Zr4CP4 [I4/mmm] / PET-OMAD-S (machine-learned potential) / unit cell volume (Z = 2): 424.5 Å³
CaSO4 [Cmcm] / PET-OMAD-S (machine-learned potential) / unit cell volume: 333.2 Å³ / number of atoms in the cell: 24
CsLaAu4O8 [I-4] / MACE-MPA-0+D3(BJ) (machine-learned potential) / unit cell volume: 424.4 Å³ / number of atoms in the cell: 28
FeScMoO4 [Imma] / r²SCAN+U / unit cell volume (Z = 4): 340.2 Å³
La3ScO6 [P21/c] / hybrid DFT (HSE06) / unit cell volume: 303.8 Å³ / number of atoms in the cell: 20
ordered TlBr0.5Cl0.5 [Amm2] / r²SCAN+rVV10 / unit cell volume (8 atoms): 249.1 Å³
Ba2MnFeO5 [Fmmm] / PBE+U / unit cell volume (72 atoms): 1128 Å³ / volume per atom: 15.67 Å³
Pd3Pt2NiSi3 [Pm] / DFT (PBEsol) / unit cell volume (9 atoms): 122.0 Å³